{"formula": "trigonal CsRbSeO3", "sg": "P-3m1", "xc": "r2SCAN shifted to the HSE06 gap", "refractive index in the long-wavelength limit": 1.67, "clamped-ion dielectric permittivity ε(∞)": 2.79, "refractive index at a wavelength of 589 nm": 1.69, "zero-frequency electronic birefringence Δn(0)": 0.082, "birefringence at 589 nm": 0.088, "Abbe number (νd)": 42}
{"formula": "trigonal ZnPtIrO6", "sg": "P-31c", "xc": "r2SCAN shifted to the HSE06 gap", "refractive index in the long-wavelength limit": 3.45, "clamped-ion dielectric permittivity ε(∞)": 11.9, "refractive index at a wavelength of 589 nm": 2.33, "zero-frequency electronic birefringence Δn(0)": 0.443, "birefringence at 589 nm": 1.224, "direct absorption edge (α = 1 μm⁻¹) [eV]": 1.19}
{"formula": "trigonal CsNaPuCl6", "sg": "P-31c", "xc": "r2SCAN+rVV10 shifted to the HSE06 gap", "refractive index in the long-wavelength limit": 1.62, "clamped-ion dielectric permittivity ε(∞)": 2.64, "refractive index at a wavelength of 589 nm": 1.65, "zero-frequency electronic birefringence Δn(0)": 0.029, "birefringence at 589 nm": 0.037, "Abbe number (νd)": 27}
{"formula": "trigonal AcSiBO5", "sg": "P3_121", "xc": "r2SCAN shifted to the HSE06 gap", "refractive index in the long-wavelength limit": 1.74, "clamped-ion dielectric permittivity ε(∞)": 3.02, "refractive index at a wavelength of 589 nm": 1.75, "zero-frequency electronic birefringence Δn(0)": 0.015, "birefringence at 589 nm": 0.015, "Abbe number (νd)": 76}
{"formula": "monoclinic Rb4Zr6CCl18", "sg": "C2/m", "xc": "r2SCAN+rVV10 shifted to the HSE06 gap", "refractive index in the long-wavelength limit": 2.18, "clamped-ion dielectric permittivity ε(∞)": 4.74, "refractive index at a wavelength of 589 nm": 2.04, "zero-frequency electronic birefringence Δn(0)": 0.010, "birefringence at 589 nm": 0.336, "direct absorption edge (α = 1 μm⁻¹) [eV]": 1.90}
{"formula": "rhombohedral Cs2RbAg3Sb2", "sg": "R-3m", "xc": "r2SCAN+rVV10 shifted to the HSE06 gap", "refractive index in the long-wavelength limit": 2.71, "clamped-ion dielectric permittivity ε(∞)": 7.35, "refractive index at a wavelength of 589 nm": 3.46, "zero-frequency electronic birefringence Δn(0)": 0.071, "birefringence at 589 nm": 0.107, "direct absorption edge (α = 1 μm⁻¹) [eV]": 2.24}
{"formula": "monoclinic Cu2CdI2Br2", "sg": "P2", "xc": "r2SCAN+rVV10 shifted to the HSE06 gap", "refractive index in the long-wavelength limit": 2.13, "clamped-ion dielectric permittivity ε(∞)": 4.52, "refractive index at a wavelength of 589 nm": 2.25, "zero-frequency electronic birefringence Δn(0)": 0.047, "birefringence at 589 nm": 0.063, "direct absorption edge (α = 1 μm⁻¹) [eV]": 2.40}
{"formula": "orthorhombic As2O5", "sg": "P2_12_12_1", "xc": "r2SCAN shifted to the HSE06 gap", "refractive index in the long-wavelength limit": 1.81, "clamped-ion dielectric permittivity ε(∞)": 3.27, "refractive index at a wavelength of 589 nm": 1.84, "zero-frequency electronic birefringence Δn(0)": 0.022, "birefringence at 589 nm": 0.022, "Abbe number (νd)": 41}
{"formula": "monoclinic Y2Ag2SeS3", "sg": "Cm", "xc": "r2SCAN shifted to the HSE06 gap", "refractive index in the long-wavelength limit": 2.61, "clamped-ion dielectric permittivity ε(∞)": 6.83, "refractive index at a wavelength of 589 nm": 2.84, "zero-frequency electronic birefringence Δn(0)": 0.096, "birefringence at 589 nm": 0.089, "direct absorption edge (α = 1 μm⁻¹) [eV]": 2.62}
{"formula": "monoclinic Rb3KCu2P2", "sg": "Pm", "xc": "r2SCAN+rVV10 shifted to the HSE06 gap", "refractive index in the long-wavelength limit": 2.41, "clamped-ion dielectric permittivity ε(∞)": 5.79, "refractive index at a wavelength of 589 nm": 2.80, "zero-frequency electronic birefringence Δn(0)": 0.344, "birefringence at 589 nm": 0.655, "direct absorption edge (α = 1 μm⁻¹) [eV]": 2.27}
{"formula": "rhombohedral LiDyS2", "sg": "R-3m", "xc": "r2SCAN shifted to the HSE06 gap", "refractive index in the long-wavelength limit": 2.32, "clamped-ion dielectric permittivity ε(∞)": 5.37, "refractive index at a wavelength of 589 nm": 2.43, "zero-frequency electronic birefringence Δn(0)": 0.094, "birefringence at 589 nm": 0.115, "Abbe number (νd)": 16}
{"formula": "monoclinic Na2Li3AuO4", "sg": "C2/m", "xc": "r2SCAN shifted to the HSE06 gap", "refractive index in the long-wavelength limit": 1.86, "clamped-ion dielectric permittivity ε(∞)": 3.47, "refractive index at a wavelength of 589 nm": 1.92, "zero-frequency electronic birefringence Δn(0)": 0.293, "birefringence at 589 nm": 0.332, "Abbe number (νd)": 22}